First-principles data

We ran HSE on NbV4Co (F-43m) (remark: another spin order may be lower) and found that its total magnetic moment is 2.90 μB per formula unit.